Calculated properties

compound & symmetry & functional & relative spectral weight of the magnetic ions at the poorer edge of that gap [%] \\
\hline
4H-strontium manganese trioxide & P6$_3$/mmc, No. 194 & PBEsol+DMFT at 600 K & 63 \\